When an α-Ta(100)/monoclinic GeS2(001) junction is calculated with r2SCAN+rVV10, the shortest distance across is 2.44 Å and the interface dipole is -1.76 eV. We ran r2SCAN+rVV10 on a bcc Mo(110)/rutile CoF2(110) junction, fit 4 and found that its shortest distance across is 2.22 Å and its interface dipole is -1.10 eV. When Fm-3m Au(111) on I41md TaAs(001) is calculated with r2SCAN+rVV10, the shortest distance across is 2.70 Å. When an orthorhombic V2C(010)/rhombohedral B(10-11) junction is calculated with r2SCAN+rVV10, the shortest distance across is 1.54 Å and the interface dipole is -1.33 eV. When a hexagonal Ti(10-10)/orthorhombic Sr2Sn(100) junction is calculated with r2SCAN+rVV10, the shortest distance across is 3.02 Å and the interface dipole is 2.00 eV. We ran r2SCAN+rVV10 on a cubic LaSe(100)/rhombohedral BaSiF6(10-10) junction and found that its shortest distance across is 2.67 Å and its interface dipole is 0.06 eV. When R-3c NdAlO3(01-12) on Pbcn Rh2O3(100) is calculated with r2SCAN+rVV10, the shortest distance across is 1.97 Å. We ran r2SCAN+rVV10 on a fcc Co(111)/cubic Mg2Ge(111) junction and found that its shortest distance across is 2.56 Å and its interface dipole is 2.06 eV.